At the DFT (LDA) level, In₃Se₂S₂ in C2/m (-4.5% (001) biaxial strain, out-of-plane dimension fixed) shows an electronic density of states near the Fermi level (within about 0.2 eV) of 0.164 states/eV per atom, a total energy per atom referenced to zero strain of 46.65 meV atom⁻¹ and an average in-plane stress (σxx + σyy)/2 (tensile > 0) of -8.318 GPa.
According to DFT (r2SCAN), MnAu₆Ga₂ in C2/c has an E_form of -0.14 eV per atom.